First-principles data

* HfPd<sub>8</sub>Ga<sub>2</sub> (space group C2/m, monoclinic): r2SCAN unit-cell volume 334.8 Å³, number of formula units Z 2, volume per atom 15.22 Å³
* LiIr2Ge (space group Fm-3m): r2SCAN unit-cell volume (Z = 4) 204.0 Å³
* VPS<sub>3</sub> (space group C2/m, monoclinic): r2SCAN+rVV10 unit-cell volume (Z = 4) 385.0 Å³, volume per atom 19.25 Å³
* Na<sub>2</sub>SnS<sub>3</sub> (space group C2/c, monoclinic): r2SCAN unit-cell volume 504.5 Å³, number of atoms in the cell 24
* Ti2MoCu (space group P4/mmm): PBE unit-cell volume 61.28 Å³, number of formula units Z 1
* CeAuAl<sub>3</sub> (space group I4mm, tetragonal): r2SCAN unit-cell volume 203.7 Å³, number of atoms in the cell 10, volume per atom 20.37 Å³
* Sn<sub>2</sub>Hg<sub>2</sub>SeTe<sub>3</sub> (space group C2/m, monoclinic): PET-MAD-S 1.6 (machine-learned potential) unit-cell volume 467.5 Å³, number of formula units Z 2, volume per atom 29.22 Å³
* Y<sub>6</sub>BiP<sub>3</sub>S<sub>2</sub> (space group C2/m, monoclinic): r2SCAN unit-cell volume (24 atoms) 570.5 Å³, volume per atom 23.77 Å³
* cubic Laves phase ZrCr<sub>2</sub>: r2SCAN, at 300 K with vibrations unit-cell volume 406.6 Å³, number of atoms in the cell 24
* CrAs<sub>2</sub> (space group C2/m, monoclinic): r2SCAN unit-cell volume (12 atoms) 181.2 Å³
* Bi2Ge3Se6 (space group Cm): r2SCAN+D4 unit-cell volume (22 atoms) 570.0 Å³
* Sn₅SSeTe₃ (space group I4mm): LDA unit-cell volume 570.9 Å³, number of atoms in the cell 20
* AgGaSTe (space group P3m1): PBEsol unit-cell volume (Z = 1) 82.41 Å³
* Sc<sub>4</sub>PAsBi<sub>2</sub> (space group P2/m, monoclinic): r2SCAN unit-cell volume (8 atoms) 184.7 Å³
* KO<sub>4</sub>Cl (space group P4<sub>2</sub>/nmc, tetragonal): MACE-MPA-0 (machine-learned potential) unit-cell volume (12 atoms) 206.4 Å³, volume per atom 17.20 Å³
* Ti2Ru3RhAl2 (space group P4/mmm): LDA unit-cell volume (8 atoms) 107.0 Å³
* anatase-type SnO<sub>2</sub>: PBE+D3 unit-cell volume (Z = 4) 166.7 Å³, volume per atom 13.89 Å³
* PdAl2 (space group I4/mmm): r2SCAN unit-cell volume 89.46 Å³, number of formula units Z 2, volume per atom 14.91 Å³
* 1T-SnSe2 (space group P-3m1): LDA unit-cell volume (3 atoms) 74.71 Å³
* SnGeO4 (space group Cmmm): r2SCAN unit-cell volume 128.4 Å³, number of formula units Z 2, volume per atom 10.70 Å³
* CsCl-type RuGa: PBE unit-cell volume 27.79 Å³, number of formula units Z 1
* CuSc6Hf2N9 (space group R-3m): r2SCAN unit-cell volume (hexagonal axes) 641.0 Å³, number of atoms in the cell 54
* Zr<sub>3</sub>S<sub>4</sub>Te<sub>2</sub> (space group P3m1, trigonal): vdW-DF3-opt2 unit-cell volume (Z = 1) 223.5 Å³
* CsCl-type RhMg (space group Pm-3m, cubic): SCAN unit-cell volume 29.27 Å³, number of formula units Z 1
* Ti<sub>3</sub>RuC (space group P4/mmm, tetragonal): r2SCAN unit-cell volume 67.50 Å³, number of formula units Z 1
* Cd<sub>6</sub>SnSiNF (space group F-43m, cubic): HISS unit-cell volume 796.3 Å³, number of atoms in the cell 40
* ThSi<sub>2</sub>N<sub>4</sub> (space group Pnma, orthorhombic): r2SCAN unit-cell volume 295.7 Å³, number of formula units Z 4
* Cu2ZnCl4 (space group I-42m): optB88-vdW unit-cell volume 304.6 Å³, number of atoms in the cell 14
* YZrB<sub>4</sub> (space group Immm, orthorhombic): SevenNet-0 (machine-learned potential) unit-cell volume 133.0 Å³, number of atoms in the cell 12
* stishovite (SiO2) (space group P42/mnm): MACE-MPA-0+D3(BJ) (machine-learned potential) unit-cell volume 47.91 Å³, number of formula units Z 2
* CsLuHf<sub>2</sub>O<sub>6</sub> (space group P-1, triclinic): r2SCAN+rVV10 unit-cell volume (Z = 2) 344.2 Å³
* Ni<sub>4</sub>AuCuSn<sub>2</sub> (space group R-3m, rhombohedral): PET-OMat-S (machine-learned potential) unit-cell volume (hexagonal axes, Z = 3) 338.0 Å³